Calculated properties

* SeS3 (P1): rVV10 unit-cell volume (Z = 1) 103.4 Å³, volume per atom 25.84 Å³